{"formula": "InMg2AgSe4", "sg": "Cm, monoclinic", "case": "holes in the valence band", "xc": "r2SCAN + SOC", "remark": "The undoped crystal's own electrons and holes change the coefficient by 10 μV/K or more up to 10¹⁸ per cm³ at 600 K and up to 10¹⁹ at 900 K, and the second set's often at heavier doping and lower temperature too. Those values, of which some even have their sign reversed, hang on the gap, and on giving electrons and holes the same relaxation time. r2SCAN usually makes a gap too narrow. HSE06 gives these bands a gap of 1.15 eV", "Seebeck coefficient at 300 K (doping 1e+18 per cm³) [μV/K]": 586, "Seebeck coefficient at 300 K (doping 1e+19 per cm³) [μV/K]": 388, "Seebeck coefficient at 300 K (doping 1e+20 per cm³) [μV/K]": 192, "Seebeck coefficient at 300 K (doping 1e+21 per cm³) [μV/K]": 41}
{"formula": "Ba3P4", "sg": "Fdd2, orthorhombic", "case": "n-type carriers", "xc": "HSE06 + SOC", "Seebeck coefficient at 300 K (doping 1e+18 per cm³) [μV/K]": -496, "Seebeck coefficient at 300 K (doping 1e+19 per cm³) [μV/K]": -304, "Seebeck coefficient at 300 K (doping 1e+20 per cm³) [μV/K]": -143, "Seebeck coefficient at 300 K (doping 1e+21 per cm³) [μV/K]": -44}
{"formula": "Ba4As2S", "sg": "I-42d, tetragonal", "case": "n-type carriers", "xc": "r2SCAN + SOC", "Seebeck coefficient at 300 K (doping 1e+18 per cm³) [μV/K]": -500, "Seebeck coefficient at 300 K (doping 1e+19 per cm³) [μV/K]": -305, "Seebeck coefficient at 300 K (doping 1e+20 per cm³) [μV/K]": -130, "Seebeck coefficient at 300 K (doping 1e+21 per cm³) [μV/K]": -32}
{"formula": "PbZrO3", "sg": "R-3c", "case": "holes", "xc": "r2SCAN + SOC", "Seebeck coefficient at 300 K (doping 1e+18 per cm³) [μV/K]": 570, "Seebeck coefficient at 300 K (doping 1e+19 per cm³) [μV/K]": 372, "Seebeck coefficient at 300 K (doping 1e+20 per cm³) [μV/K]": 186, "Seebeck coefficient at 300 K (doping 1e+21 per cm³) [μV/K]": 61}
{"formula": "wurtzite-stannite ZnCu2SiSe4", "case": "n-type carriers", "xc": "r2SCAN + SOC", "Seebeck coefficient at 300 K (doping 1e+18 per cm³) [μV/K]": -247, "Seebeck coefficient at 300 K (doping 1e+19 per cm³) [μV/K]": -91, "Seebeck coefficient at 300 K (doping 1e+20 per cm³) [μV/K]": -34}
{"formula": "ZnPSeS2", "sg": "C2/m, monoclinic", "case": "holes in the valence band", "xc": "HSE06 + SOC", "Seebeck coefficient at 300 K (doping 1e+18 per cm³) [μV/K]": 567, "Seebeck coefficient at 300 K (doping 1e+19 per cm³) [μV/K]": 370, "Seebeck coefficient at 300 K (doping 1e+20 per cm³) [μV/K]": 186, "Seebeck coefficient at 300 K (doping 1e+21 per cm³) [μV/K]": 47}
{"formula": "Au2PtMgO4", "sg": "P2/m, monoclinic", "case": "holes in the valence band", "xc": "HSE06 + SOC", "Seebeck coefficient at 300 K (doping 1e+18 per cm³) [μV/K]": 412, "Seebeck coefficient at 300 K (doping 1e+19 per cm³) [μV/K]": 221, "Seebeck coefficient at 300 K (doping 1e+20 per cm³) [μV/K]": 78, "Seebeck coefficient at 300 K (doping 1e+21 per cm³) [μV/K]": 24}
{"formula": "half-Heusler TiPtSn", "sg": "F-43m", "case": "holes", "xc": "r2SCAN + SOC", "remark": "The undoped crystal's own electrons and holes change the coefficient by 10 μV/K or more up to 10¹⁸ per cm³ at 600 K and up to 10¹⁹ at 900 K, and the second set's often at heavier doping and lower temperature too. Those values hang on the gap, and on giving electrons and holes the same relaxation time", "Seebeck coefficient at 300 K (doping 1e+18 per cm³) [μV/K]": 607, "Seebeck coefficient at 300 K (doping 1e+19 per cm³) [μV/K]": 410, "Seebeck coefficient at 300 K (doping 1e+20 per cm³) [μV/K]": 219, "Seebeck coefficient at 300 K (doping 1e+21 per cm³) [μV/K]": 73}
{"formula": "C6H2KN3O7", "sg": "P21/m, monoclinic", "case": "n-type carriers", "xc": "r2SCAN + SOC", "remark": "The electrons are so heavy that they may hop rather than move in bands, which the calculation assumes", "Seebeck coefficient at 300 K (doping 1e+18 per cm³) [μV/K]": -742, "Seebeck coefficient at 300 K (doping 1e+19 per cm³) [μV/K]": -544, "Seebeck coefficient at 300 K (doping 1e+20 per cm³) [μV/K]": -346, "Seebeck coefficient at 300 K (doping 1e+21 per cm³) [μV/K]": -154}
{"formula": "C4H6N11NaO2", "sg": "C2/c, monoclinic", "case": "holes in the valence band", "xc": "HSE06 + SOC", "Seebeck coefficient at 300 K (doping 1e+18 per cm³) [μV/K]": 628, "Seebeck coefficient at 300 K (doping 1e+19 per cm³) [μV/K]": 430, "Seebeck coefficient at 300 K (doping 1e+20 per cm³) [μV/K]": 238, "Seebeck coefficient at 300 K (doping 1e+21 per cm³) [μV/K]": 72}
{"formula": "AlZnAsS", "sg": "R3m, rhombohedral", "case": "n-type carriers", "xc": "HSE06 + SOC", "Seebeck coefficient at 300 K (doping 1e+18 per cm³) [μV/K]": -288, "Seebeck coefficient at 300 K (doping 1e+19 per cm³) [μV/K]": -117, "Seebeck coefficient at 300 K (doping 1e+20 per cm³) [μV/K]": -35}
{"formula": "skutterudite Os4ThAs12", "case": "n-type carriers", "xc": "HSE06 + SOC", "Seebeck coefficient at 300 K (doping 1e+18 per cm³) [μV/K]": -637, "Seebeck coefficient at 300 K (doping 1e+19 per cm³) [μV/K]": -440, "Seebeck coefficient at 300 K (doping 1e+20 per cm³) [μV/K]": -246, "Seebeck coefficient at 300 K (doping 1e+21 per cm³) [μV/K]": -86}
{"formula": "V2HfSrO8", "sg": "C2/m, monoclinic", "case": "holes in the valence band", "xc": "r2SCAN + SOC", "Seebeck coefficient at 300 K (doping 1e+18 per cm³) [μV/K]": 637, "Seebeck coefficient at 300 K (doping 1e+19 per cm³) [μV/K]": 439, "Seebeck coefficient at 300 K (doping 1e+20 per cm³) [μV/K]": 246, "Seebeck coefficient at 300 K (doping 1e+21 per cm³) [μV/K]": 95}
{"formula": "SnHPO3", "sg": "Cc", "case": "holes", "xc": "r2SCAN + SOC", "Seebeck coefficient at 300 K (doping 1e+18 per cm³) [μV/K]": 580, "Seebeck coefficient at 300 K (doping 1e+19 per cm³) [μV/K]": 382, "Seebeck coefficient at 300 K (doping 1e+20 per cm³) [μV/K]": 191, "Seebeck coefficient at 300 K (doping 1e+21 per cm³) [μV/K]": 53}
{"formula": "skutterudite IrP3", "sg": "Im-3, cubic", "case": "holes in the valence band", "xc": "HSE06 + SOC", "Seebeck coefficient at 300 K (doping 1e+18 per cm³) [μV/K]": 266, "Seebeck coefficient at 300 K (doping 1e+19 per cm³) [μV/K]": 102, "Seebeck coefficient at 300 K (doping 1e+20 per cm³) [μV/K]": 27}
{"formula": "RuAsP", "sg": "Pmn21, orthorhombic", "case": "holes in the valence band", "xc": "HSE06 + SOC", "Seebeck coefficient at 300 K (doping 1e+18 per cm³) [μV/K]": 456, "Seebeck coefficient at 300 K (doping 1e+19 per cm³) [μV/K]": 268, "Seebeck coefficient at 300 K (doping 1e+20 per cm³) [μV/K]": 128, "Seebeck coefficient at 300 K (doping 1e+21 per cm³) [μV/K]": 58}
{"formula": "chalcopyrite GaLiTe2", "case": "n-type carriers", "xc": "r2SCAN + SOC", "Seebeck coefficient at 300 K (doping 1e+18 per cm³) [μV/K]": -564, "Seebeck coefficient at 300 K (doping 1e+19 per cm³) [μV/K]": -367, "Seebeck coefficient at 300 K (doping 1e+20 per cm³) [μV/K]": -187, "Seebeck coefficient at 300 K (doping 1e+21 per cm³) [μV/K]": -73}
{"formula": "In2MgSe2S2", "sg": "R-3m, rhombohedral", "case": "n-type carriers", "xc": "HSE06 + SOC", "Seebeck coefficient at 300 K (doping 1e+18 per cm³) [μV/K]": -270, "Seebeck coefficient at 300 K (doping 1e+19 per cm³) [μV/K]": -105, "Seebeck coefficient at 300 K (doping 1e+20 per cm³) [μV/K]": -28}
{"formula": "Be3ZnRbF9", "sg": "P-6c2, hexagonal", "case": "holes in the valence band", "xc": "HSE06 + SOC", "remark": "The holes are so heavy that they may hop rather than move in bands, which the calculation assumes", "Seebeck coefficient at 300 K (doping 1e+18 per cm³) [μV/K]": 811, "Seebeck coefficient at 300 K (doping 1e+19 per cm³) [μV/K]": 612, "Seebeck coefficient at 300 K (doping 1e+20 per cm³) [μV/K]": 414, "Seebeck coefficient at 300 K (doping 1e+21 per cm³) [μV/K]": 211}
{"formula": "B2 RhSc", "case": "holes in the valence band", "xc": "r2SCAN + SOC", "remark": "The undoped crystal's own electrons and holes change the coefficient by 10 μV/K or more up to 10²¹ per cm³ at 300 K, up to 10²¹ at 600 K and up to 10²¹ at 900 K, and the second set's often at heavier doping and lower temperature too. Those values, of which some even have their sign reversed, hang on the overlap, and on giving electrons and holes the same relaxation time", "Seebeck coefficient at 300 K (doping 1e+18 per cm³) [μV/K]": -2, "Seebeck coefficient at 300 K (doping 1e+19 per cm³) [μV/K]": -2, "Seebeck coefficient at 300 K (doping 1e+20 per cm³) [μV/K]": -2, "Seebeck coefficient at 300 K (doping 1e+21 per cm³) [μV/K]": 0}
{"formula": "FePSe", "sg": "P21/c, monoclinic", "case": "n-type carriers", "xc": "HSE06 + SOC", "Seebeck coefficient at 300 K (doping 1e+18 per cm³) [μV/K]": -600, "Seebeck coefficient at 300 K (doping 1e+19 per cm³) [μV/K]": -402, "Seebeck coefficient at 300 K (doping 1e+20 per cm³) [μV/K]": -212, "Seebeck coefficient at 300 K (doping 1e+21 per cm³) [μV/K]": -75}
{"formula": "Ga4CdSb4Se", "sg": "R3m, rhombohedral", "case": "n-type carriers", "xc": "HSE06 + SOC", "Seebeck coefficient at 300 K (doping 1e+18 per cm³) [μV/K]": -139, "Seebeck coefficient at 300 K (doping 1e+19 per cm³) [μV/K]": -62, "Seebeck coefficient at 300 K (doping 1e+20 per cm³) [μV/K]": -70}
{"formula": "Mg5BaSb4", "sg": "P-3m1, trigonal", "case": "n-type carriers", "xc": "r2SCAN + SOC", "remark": "The undoped crystal's own electrons and holes change the coefficient by 10 μV/K or more up to 10¹⁸ per cm³ at 600 K and up to 10¹⁹ at 900 K, and the second set's often at heavier doping and lower temperature too. Those values hang on the gap, and on giving electrons and holes the same relaxation time. r2SCAN usually makes a gap too narrow. HSE06 gives these bands a gap of 0.65 eV", "Seebeck coefficient at 300 K (doping 1e+18 per cm³) [μV/K]": -483, "Seebeck coefficient at 300 K (doping 1e+19 per cm³) [μV/K]": -288, "Seebeck coefficient at 300 K (doping 1e+20 per cm³) [μV/K]": -118, "Seebeck coefficient at 300 K (doping 1e+21 per cm³) [μV/K]": -29}
{"formula": "ordered Hg0.2Cd0.8Te", "sg": "R3m, rhombohedral", "case": "n-type carriers", "xc": "r2SCAN + SOC", "remark": "The undoped crystal's own electrons and holes change the coefficient by 10 μV/K or more up to 10¹⁸ per cm³ at 900 K, and the second set's often at heavier doping and lower temperature too. Those values hang on the gap, and on giving electrons and holes the same relaxation time. r2SCAN usually makes a gap too narrow. HSE06 gives these bands a gap of 0.75 eV", "Seebeck coefficient at 300 K (doping 1e+18 per cm³) [μV/K]": -147, "Seebeck coefficient at 300 K (doping 1e+19 per cm³) [μV/K]": -49}